r²SCAN predicts that orthorhombic FeNiPtTa (#47) has a 5d-projected local density of states at the Fermi level per eV per tantalum atom of 0.74, a 3d-projected local density of states at the Fermi level per eV per iron atom of 1.02, a 3d-projected local density of states at the Fermi level per eV per nickel atom of 0.49 and a 5d-projected local density of states at the Fermi level per eV per platinum atom of 0.28.
r²SCAN predicts that tetragonal Ca₂CuRh₄Sb₃ (#115) has a 3d-projected local density of states at the Fermi level per eV per calcium atom of 0.35, a 4d-projected local density of states at the Fermi level per eV per rhodium atom of 0.61, a 3d-projected local density of states at the Fermi level per eV per copper atom of 0.19, a 5s-projected local density of states at the Fermi level per eV per antimony atom of 0.038 and a 5p-projected local density of states at the Fermi level per eV per antimony atom of 0.53.
r²SCAN gives Ba2Ga7Al (P-4m2) a 5d-projected local density of states at the Fermi level per eV per barium atom of 0.18, a 4s-projected local density of states at the Fermi level per eV per gallium atom of 0.033, a 4p-projected local density of states at the Fermi level per eV per gallium atom of 0.20 and a 3p-projected local density of states at the Fermi level per eV per aluminum atom of 0.18.
r²SCAN gives monoclinic CFe₂Ge₂ScZr (#8) a 3d-projected local density of states at the Fermi level per eV per scandium atom of 0.47, a 4d-projected local density of states at the Fermi level per eV per zirconium atom of 0.58, a 3d-projected local density of states at the Fermi level per eV per iron atom of 0.42, a 4s-projected local density of states at the Fermi level per eV per germanium atom of 0.008, a 4p-projected local density of states at the Fermi level per eV per germanium atom of 0.12 and a 2p-projected local density of states at the Fermi level per eV per carbon atom of 0.12.
r²SCAN predicts that monoclinic Ce₂N₆PaSr₃ (#12) has a 4d-projected local density of states at the Fermi level per eV per strontium atom of 0.13, a 5d-projected local density of states at the Fermi level per eV per cerium atom of 0.084, a 4f-projected local density of states at the Fermi level per eV per cerium atom of 3.37, a 6d-projected local density of states at the Fermi level per eV per protactinium atom of 0.049, a 5f-projected local density of states at the Fermi level per eV per protactinium atom of 0.087 and a 2p-projected local density of states at the Fermi level per eV per nitrogen atom of 0.013.
r²SCAN gives tetragonal BiPd₁₄Y (#123) a 4d-projected local density of states at the Fermi level per eV per yttrium atom of 0.18, a 4d-projected local density of states at the Fermi level per eV per palladium atom of 1.04, a 6s-projected local density of states at the Fermi level per eV per bismuth atom of 0.10 and a 6p-projected local density of states at the Fermi level per eV per bismuth atom of 0.40.
r²SCAN gives orthorhombic La₂Sn₃Zn₃ (#47) a 5d-projected local density of states at the Fermi level per eV per lanthanum atom of 0.60, a 4f-projected local density of states at the Fermi level per eV per lanthanum atom of 0.13, a 3d-projected local density of states at the Fermi level per eV per zinc atom of 0.007, a 5s-projected local density of states at the Fermi level per eV per tin atom of 0.045 and a 5p-projected local density of states at the Fermi level per eV per tin atom of 0.35.
r²SCAN gives monoclinic Ca₂Co₂Ga₃ (#12) a 3d-projected local density of states at the Fermi level per eV per calcium atom of 0.23, a 3d-projected local density of states at the Fermi level per eV per cobalt atom of 0.78, a 4s-projected local density of states at the Fermi level per eV per gallium atom of 0.026 and a 4p-projected local density of states at the Fermi level per eV per gallium atom of 0.30.
r²SCAN gives tetragonal MoPt₂Ta (#139) a 5d-projected local density of states at the Fermi level per eV per tantalum atom of 0.40, a 4d-projected local density of states at the Fermi level per eV per molybdenum atom of 1.17 and a 5d-projected local density of states at the Fermi level per eV per platinum atom of 0.47.
r²SCAN predicts that tetragonal Hf₃Ru₂Zr (#123) has a 5d-projected local density of states at the Fermi level per eV per hafnium atom of 0.52, a 4d-projected local density of states at the Fermi level per eV per zirconium atom of 0.85 and a 4d-projected local density of states at the Fermi level per eV per ruthenium atom of 0.22.
r²SCAN gives orthorhombic CuNbS₃ (#63) a 3d-projected local density of states at the Fermi level per eV per copper atom of 0.059, a 4d-projected local density of states at the Fermi level per eV per niobium atom of 0.15 and a 3p-projected local density of states at the Fermi level per eV per sulfur atom of 0.040.
r²SCAN predicts that tetragonal Rh₉W₂Zn (#123) has a 5d-projected local density of states at the Fermi level per eV per tungsten atom of 0.47, a 4d-projected local density of states at the Fermi level per eV per rhodium atom of 0.66 and a 3d-projected local density of states at the Fermi level per eV per zinc atom of 0.038.
r²SCAN gives YZrCu4 (Pmmm) a 4d-projected local density of states at the Fermi level per eV per yttrium atom of 0.89, a 4d-projected local density of states at the Fermi level per eV per zirconium atom of 1.50 and a 3d-projected local density of states at the Fermi level per eV per copper atom of 0.093.
r²SCAN gives tetragonal AuCa₂Pt₄Si₃ (#115) a 3d-projected local density of states at the Fermi level per eV per calcium atom of 0.33, a 5d-projected local density of states at the Fermi level per eV per platinum atom of 0.38, a 5d-projected local density of states at the Fermi level per eV per gold atom of 0.14 and a 3p-projected local density of states at the Fermi level per eV per silicon atom of 0.56.
r²SCAN predicts that orthorhombic N₄YZr₃ (#65) has a 4d-projected local density of states at the Fermi level per eV per yttrium atom of 0.26, a 4d-projected local density of states at the Fermi level per eV per zirconium atom of 0.52 and a 2p-projected local density of states at the Fermi level per eV per nitrogen atom of 0.096.
r²SCAN gives tetragonal Al₃CuLa₂Pd₄ (#115) a 5d-projected local density of states at the Fermi level per eV per lanthanum atom of 0.89, a 4f-projected local density of states at the Fermi level per eV per lanthanum atom of 0.095, a 4d-projected local density of states at the Fermi level per eV per palladium atom of 0.22, a 3d-projected local density of states at the Fermi level per eV per copper atom of 0.11 and a 3p-projected local density of states at the Fermi level per eV per aluminum atom of 0.71.
r²SCAN predicts that orthorhombic RhSi₂ (#64) has a 4d-projected local density of states at the Fermi level per eV per rhodium atom of 0.20 and a 3p-projected local density of states at the Fermi level per eV per silicon atom of 0.13.
r²SCAN gives rhombohedral LaY₃ (#166) a 5d-projected local density of states at the Fermi level per eV per lanthanum atom of 0.85, a 4f-projected local density of states at the Fermi level per eV per lanthanum atom of 0.12 and a 4d-projected local density of states at the Fermi level per eV per yttrium atom of 0.92.
r²SCAN gives hexagonal InSnZr₆ (#187) a 4d-projected local density of states at the Fermi level per eV per zirconium atom of 0.59, a 5s-projected local density of states at the Fermi level per eV per indium atom of 0.017, a 5p-projected local density of states at the Fermi level per eV per indium atom of 0.27, a 5s-projected local density of states at the Fermi level per eV per tin atom of 0.022 and a 5p-projected local density of states at the Fermi level per eV per tin atom of 0.23.
r²SCAN predicts that tetragonal O₄Pd₂Sc (#88) has a 4d-projected local density of states at the Fermi level per eV per palladium atom of 0.32, a 3d-projected local density of states at the Fermi level per eV per scandium atom of 0.012 and a 2p-projected local density of states at the Fermi level per eV per oxygen atom of 0.073.
r2SCAN+rVV10 gives rhombohedral Ir₃NiSb₁₂ (#148) a 3d-projected local density of states at the Fermi level per eV per nickel atom of 0.77, a 5d-projected local density of states at the Fermi level per eV per iridium atom of 0.25, a 5s-projected local density of states at the Fermi level per eV per antimony atom of 0.057 and a 5p-projected local density of states at the Fermi level per eV per antimony atom of 0.17.
r2SCAN+rVV10 predicts that monoclinic Bi₄Ca₃Zn₂ (#12) has a 3d-projected local density of states at the Fermi level per eV per calcium atom of 0.12, a 3d-projected local density of states at the Fermi level per eV per zinc atom of 0.009, a 6s-projected local density of states at the Fermi level per eV per bismuth atom of 0.010 and a 6p-projected local density of states at the Fermi level per eV per bismuth atom of 0.38.
r²SCAN gives tetragonal CaIrZn₃ (#129) a 3d-projected local density of states at the Fermi level per eV per calcium atom of 0.33, a 5d-projected local density of states at the Fermi level per eV per iridium atom of 0.33 and a 3d-projected local density of states at the Fermi level per eV per zinc atom of 0.009.
r²SCAN gives Ni3Pt2Al4 (C2/m) a 3d-projected local density of states at the Fermi level per eV per nickel atom of 0.39, a 5d-projected local density of states at the Fermi level per eV per platinum atom of 0.17 and a 3p-projected local density of states at the Fermi level per eV per aluminum atom of 0.19.